DFT results

Al₃InN₄ [P3m1] by CHGNet 0.3.0 (machine-learned potential) -> unit cell volume 95.56 Å³, number of formula units Z 1
Ag₃Al₂Ga₃ [C2/m] by r²SCAN -> unit cell volume 294.9 Å³, number of formula units Z 2
Nb₃W₅ [Im3̄m] by PBE -> unit cell volume 269.3 Å³, number of formula units Z 2, volume per atom 16.83 Å³
chalcopyrite ZnSiAs2 [I-42d] by PBEsol -> conventional cell volume (16 atoms) 342.1 Å³
kesterite-type Cu₂S₄SnZn by vdW-DF-cx -> cell volume (16 atoms) 314.9 Å³, volume per atom 19.68 Å³
Ge₃Pb₅Si₂ [Cm] by PET-MAD-S 1.6 (machine-learned potential) -> conventional cell volume 625.6 Å³, number of atoms in the cell 20, volume per atom 31.28 Å³
Cd₄HgSe₈Zn₃ [Cm] by PBE -> volume of the conventional unit cell (32 atoms) 875.4 Å³
layered perovskite La₂O₇Ti₂ [P2₁] by PBE -> volume of the unit cell 573.3 Å³, number of atoms in the cell 44
Br₅Cs₂MoO [I4mm] by CHGNet 0.3.0 (machine-learned potential) -> unit cell volume (18 atoms) 667.4 Å³, volume per atom 37.08 Å³
Rb2CaZn2Se4 [C2/m] by PBEsol -> cell volume (Z = 2) 489.5 Å³
Gd₂O₃ [Pbca] by HSE06 -> conventional cell volume 586.8 Å³, number of atoms in the cell 40
Al₆AsGa₂N₄Sb₃ [Cm] by PBEsol -> cell volume 579.2 Å³, number of formula units Z 2
Ag2GeS2Se [Cmc21] by r²SCAN -> cell volume 565.0 Å³, number of atoms in the cell 24, volume per atom 23.54 Å³
Cl₅Cu₂Li₃ [C2/m] by PBE -> volume of the conventional unit cell 399.4 Å³, number of formula units Z 2
In₅La [Cmmm] by r2SCAN+rVV10 -> unit-cell volume (12 atoms) 314.3 Å³
Zn6Ta3VO16 [Cm] by r2SCAN+D3(BJ)-ATM -> unit-cell volume (52 atoms) 612.2 Å³